First-principles data

r²SCAN gives layered hexagonal MgMoN2 a band gap's slope at 300 K (by vibrations at a fixed lattice) of -0.12 meV/K, a band gap's zero point shift (by vibrations at a fixed lattice) of -79 meV and a band gap's shift at 300 K (by vibrations at a fixed lattice) of -97 meV.
r²SCAN predicts that delafossite copper aluminum dioxide in #166 has a band gap's slope at 300 K (by vibrations at a fixed lattice) of -0.34 meV/K, a band gap's zero point shift (by vibrations at a fixed lattice) of -276 meV and a band gap's shift at 300 K (by vibrations at a fixed lattice) of -340 meV.
r²SCAN gives beta-zinc diphosphide in #14 a band gap's slope at 300 K (by vibrations at a fixed lattice) of -0.27 meV/K, a band gap's zero point shift (by vibrations at a fixed lattice) of -63 meV and a band gap's shift at 300 K (by vibrations at a fixed lattice) of -113 meV.